DFT results

tetragonal Sc<sub>5</sub>SiS<sub>4</sub> [I4/m, No. 87] by r2SCAN -> pressure shift rate of the highest-frequency vibrational mode 5.5 cm-1/GPa, Gruneisen parameter of the highest phonon mode 1.37, lowest Grüneisen parameter among modes from 50 cm-1 upward 0.3, bulk modulus (K) 97 GPa
orthorhombic BaTi<sub>4</sub>O<sub>9</sub> [Pmmn, No. 59] by r2SCAN -> pressure shift rate of the highest-frequency vibrational mode 6.0 cm-1/GPa, Gruneisen parameter of the highest phonon mode 1.04, lowest Grüneisen parameter among modes from 50 cm-1 upward -0.6, bulk modulus (K) 152 GPa